crystal & space group & theory & ⟨γ⟩_Wulff [J/m²] & surface area fraction of the dominant form on the equilibrium crystal shape [%] & equilibrium crystal shape (ECS) flatness & elongation of the equilibrium crystal habit & sphericity of the Wulff shape & E$_{form}$ (5 nm NP) [eV per atom] \\
\hline
ZrNbGa & #194 & DFT (r2SCAN) & 2.11 & 45 & 1 & 1.02 & 0.96 & -0.151 \\